crystal, symmetry, method, cell volume per atom [A^3/atom]
RhLaGeO, P4/nmm, PBEsol, 17.9